{"compound": "KNaTe", "space_group": "No. 62", "system": "Nd at the Na position (Nd_{Na})", "method": "r2SCAN+rVV10 with HSE06 band edges", "remark": "further charges may be stable; 4f levels left out", "E(2+/+) - E_VBM [eV]": 2.08, "E_CBM - E(2+/+) [eV]": 0.81, "E(+/0) - E_VBM [eV]": 2.77, "E_CBM - E(+/0) [eV]": 0.12}
{"compound": "Li2Mg2(SO4)3", "space_group": "Pbcn", "system": "Al on Mg's site", "method": "r2SCAN with HSE06 band edges", "E(+/-) - E_VBM [eV]": 5.02, "E_CBM - E(+/-) [eV]": 2.75}
{"compound": "Sr2BiV3O11", "space_group": "P-1", "system": "Pb on Bi's site", "method": "HSE06 hybrid DFT", "E(+/-) - E_VBM [eV]": 1.53, "E_CBM - E(+/-) [eV]": 2.52}
{"compound": "Ba2YGaTe5", "space_group": "Cmc21", "system": "Fe on Ga's site", "method": "r2SCAN+rVV10 with HSE06 band edges", "E(0/-) - E_VBM [eV]": 0.83, "E_CBM - E(0/-) [eV]": 0.25}
{"compound": "ordered Mg0.25Zn0.75O", "space_group": "No. 8", "system": "H in an interstitial position (H_{i})", "method": "r2SCAN with HSE06 band edges", "E(+/0) - E_VBM [eV]": 3.02, "E_CBM - E(+/0) [eV]": 0.05}
{"compound": "Hf3N2O3", "space_group": "No. 8", "system": "C at the O position (C_{O}), Wyckoff position 2a (0.11, 0, 0.18)", "method": "r2SCAN with HSE06 band edges", "remark": "further charges may be stable", "E(4+/2-) - E_VBM [eV]": 1.92, "E_CBM - E(4+/2-) [eV]": 2.63}
{"compound": "La3ZnAlS7", "space_group": "P63", "system": "Li on Zn's site", "method": "DD-RSH-CAM", "E(+/-) - E_VBM [eV]": 0.75, "E_CBM - E(+/-) [eV]": 2.93}
{"compound": "stannite-type Cu2HgSiTe4", "system": "Cu on the Hg site (Cu_{Hg})", "method": "DD-RSH-CAM", "E(0/-) - E_VBM [eV]": 0.02}
{"compound": "CdInSbTe", "space_group": "No. 160", "system": "O at the Sb position (O_{Sb})", "method": "HSE06 hybrid DFT", "E(+/0) - E_VBM [eV]": 0.81, "E_CBM - E(+/0) [eV]": 0.00}
{"compound": "Li7NbO6", "space_group": "R3", "system": "Li vacancy, site 9b at 0.02 0.73 0.56", "method": "r2SCAN with HSE06 band edges", "remark": "further charges may be stable; The perfect crystal gains by a distortion that a defect or a carrier set off in another calculation, so it is probably unstable at 0 K, and these numbers are for the undistorted form", "E(0/-) - E_VBM [eV]": 1.39, "E_CBM - E(0/-) [eV]": 3.97}
{"compound": "Cu2ZrTe3", "space_group": "C2/m", "system": "Mg on Cu's site, site 4i at 0.05 0 0.15", "method": "HSE06 hybrid DFT", "E(+/0) - E_VBM [eV]": 0.24, "E_CBM - E(+/0) [eV]": 0.06}
{"compound": "monoclinic hafnium oxide", "system": "F–Ba complex (F_{O}–Ba_{Hf})", "method": "HSE06 hybrid DFT", "E(-/3-) - E_VBM [eV]": 5.60, "E_CBM - E(-/3-) [eV]": 0.08}
{"compound": "InNa3Se6Tm2", "space_group": "No. 12", "system": "Mg at the Na position (Mg_{Na}), Wyckoff position 4g (0, 0.33, 0)", "method": "HSE06 hybrid DFT", "remark": "4f levels left out", "E(+/0) - E_VBM [eV]": 2.16, "E_CBM - E(+/0) [eV]": 0.04}
{"compound": "As4BeSn2Zn", "space_group": "No. 82", "system": "Al at the Sn position (Al_{Sn}), Wyckoff position 2d (0, 0.5, 0.75)", "method": "r2SCAN with HSE06 band edges", "E(0/-) - E_VBM [eV]": 0.03, "E_CBM - E(0/-) [eV]": 1.12}
{"compound": "CdBeS2", "space_group": "Pna21", "system": "interstitial Be", "method": "HSE06 hybrid DFT", "E(2+/+) - E_VBM [eV]": 2.35, "E_CBM - E(2+/+) [eV]": 1.24, "E(+/0) - E_VBM [eV]": 2.89, "E_CBM - E(+/0) [eV]": 0.71, "E(0/-) - E_VBM [eV]": 3.30, "E_CBM - E(0/-) [eV]": 0.29}
{"compound": "natrotantite (Na2O11Ta4)", "system": "Ta monovacancy (V_{Ta}), Wyckoff 6b, (x, y, z) = (0, 0, 0)", "method": "r2SCAN with HSE06 band edges", "E(0/-) - E_VBM [eV]": 1.96, "E_CBM - E(0/-) [eV]": 3.06, "E(-/5-) - E_VBM [eV]": 2.06, "E_CBM - E(-/5-) [eV]": 2.96}
{"compound": "beta-Y2Si2O7", "space_group": "C2/m", "system": "Si vacancy", "method": "r2SCAN with HSE06 band edges", "remark": "further charges may be stable", "E(2-/4-) - E_VBM [eV]": 3.59, "E_CBM - E(2-/4-) [eV]": 3.00}
{"compound": "ZrF4 (zirconium tetrafluoride)", "space_group": "No. 14", "system": "Zr self-interstitial (Zr_{i})", "method": "DD-RSH-CAM", "E(4+/3+) - E_VBM [eV]": 8.27, "E_CBM - E(4+/3+) [eV]": 2.92, "E(3+/2+) - E_VBM [eV]": 8.30, "E_CBM - E(3+/2+) [eV]": 2.88}
{"compound": "MgCd2ZnTe4", "space_group": "I-4", "system": "F on Te's site", "method": "r2SCAN+rVV10 with HSE06 band edges", "E(+/-) - E_VBM [eV]": 1.30, "E_CBM - E(+/-) [eV]": 0.84}
{"compound": "Mg3N4SrTi", "space_group": "No. 88", "system": "vanadium at the Mg position, 16f lattice site located at 0.02, 0.41, 0.06", "method": "HSE06 hybrid DFT", "E(3+/2+) - E_VBM [eV]": 1.38, "E_CBM - E(3+/2+) [eV]": 2.21, "E(2+/+) - E_VBM [eV]": 1.79, "E_CBM - E(2+/+) [eV]": 1.80, "E(+/0) - E_VBM [eV]": 2.96, "E_CBM - E(+/0) [eV]": 0.63}
{"compound": "a-O60La40", "system": "K in an interstitial position (K_{i}), avg. over sites", "method": "r2SCAN meta-GGA", "remark": "the same calculation in HSE06 failed its lab check; a learned potential made the glass", "E(+/0) - E_VBM [eV]": 3.28}
{"compound": "Bi6O12Te", "space_group": "No. 148", "system": "Fe at the Te position (Fe_{Te})", "method": "r2SCAN+rVV10 with HSE06 band edges", "remark": "further charges may be stable", "E(2-/3-) - E_VBM [eV]": 1.51, "E_CBM - E(2-/3-) [eV]": 2.01, "E(3-/5-) - E_VBM [eV]": 2.76}
{"compound": "Ag2MgGeS4", "space_group": "I-4", "system": "Ge on Mg's site", "method": "r2SCAN with HSE06 band edges", "remark": "further charges may be stable", "E(2+/+) - E_VBM [eV]": 1.06, "E_CBM - E(2+/+) [eV]": 1.36, "E(+/0) - E_VBM [eV]": 1.10, "E_CBM - E(+/0) [eV]": 1.33}
{"compound": "Ag2GeHgS4", "space_group": "No. 7", "system": "Al at the Ge position (Al_{Ge})", "method": "HSE06 hybrid DFT", "E(+/0) - E_VBM [eV]": 0.04, "E_CBM - E(+/0) [eV]": 1.50, "E(0/-) - E_VBM [eV]": 0.06, "E_CBM - E(0/-) [eV]": 1.48}
{"compound": "Bi2OS2", "space_group": "No. 129", "system": "S on the Bi site (S_{Bi}), crystallographic site 2c, frac. coords. [0.25, 0.25, 0.63]", "method": "r2SCAN+rVV10 with HSE06 band edges", "E(+/0) - E_VBM [eV]": 0.44, "E_CBM - E(+/0) [eV]": 0.84, "E(0/-) - E_VBM [eV]": 0.77, "E_CBM - E(0/-) [eV]": 0.52}
{"compound": "calcium metagermanate garnet", "system": "H in an interstitial position (H_{i})", "method": "r2SCAN with HSE06 band edges", "E(+/-) - E_VBM [eV]": 4.24, "E_CBM - E(+/-) [eV]": 0.34}
{"compound": "γ-tellurium dioxide", "system": "Sb at the Te position (Sb_{Te})", "method": "HSE06 hybrid DFT", "remark": "further charges may be stable", "E(+/-) - E_VBM [eV]": 1.17, "E_CBM - E(+/-) [eV]": 3.08}
{"compound": "Dy2OS2", "space_group": "No. 14", "system": "O self-interstitial (O_{i})", "method": "r2SCAN with HSE06 band edges", "remark": "4f levels left out", "E(2+/0) - E_VBM [eV]": 0.45, "E_CBM - E(2+/0) [eV]": 3.09, "E(0/2-) - E_VBM [eV]": 1.70, "E_CBM - E(0/2-) [eV]": 1.84}
{"compound": "CaGa2S4 (calcium thiogallate)", "space_group": "No. 70", "system": "S on the Ga site (S_{Ga}), 32h position, fractional coordinates 0.12, 0.26, 0.75", "method": "r2SCAN with HSE06 band edges", "E(2-/3-) - E_VBM [eV]": 2.56, "E_CBM - E(2-/3-) [eV]": 1.39}
{"compound": "hexagonal yttrium oxysulfide", "system": "O on the S site (O_{S})", "method": "r2SCAN with HSE06 band edges", "E(+/0) - E_VBM [eV]": 0.02, "E_CBM - E(+/0) [eV]": 4.12, "E(0/-) - E_VBM [eV]": 4.10, "E_CBM - E(0/-) [eV]": 0.04}
{"compound": "F5LiTi", "space_group": "No. 15", "system": "Li self-interstitial (Li_{i})", "method": "HSE06 hybrid DFT", "remark": "further charges may be stable", "E(+/0) - E_VBM [eV]": 5.46, "E_CBM - E(+/0) [eV]": 0.91}
{"compound": "a-O66.67Zr33.33", "system": "Ag at the Zr position (Ag_{Zr}), avg. over sites", "method": "HSE06 hybrid DFT", "remark": "this method failed its lab check; a learned potential made the glass", "E(0/-) - E_VBM [eV]": 0.95, "E_CBM - E(0/-) [eV]": 4.26, "E(-/2-) - E_VBM [eV]": 1.92, "E_CBM - E(-/2-) [eV]": 3.29, "E(2-/3-) - E_VBM [eV]": 2.31, "E_CBM - E(2-/3-) [eV]": 2.89}